DFT results

vdW-DF3-opt2 gives 3R-niobium(IV) selenide a net magnetic moment of 0.00 μB per formula unit.

LAK predicts that rhombohedral chromic bromide has a total spin moment of 3.0 μB per formula unit.